| crystal | symmetry | method | result |
|---|---|---|---|
| ScGeTe3 | R-3 | optB86b-vdW | density ρ 5.42 g/cm³ |
| Al2Y2I | P6_3/mmc | r²SCAN+rVV10 | density ρ 4.63 g/cm³; ΔE vs. competing phases 46 meV/atom; crystal binding energy relative to isolated atoms 4.30 eV per atom; N(E_F) 0.34 per eV per atom |